With optB86b-vdW, we obtain for Bi₄Ac₅KS₂ [P3̄m1] a density of 7.82 g/cm³ and an energy above competing phases of 35 meV/atom.
With PBEsol, we obtain for NaCl-type hafnium carbide a volume of 12.2 Å³/atom.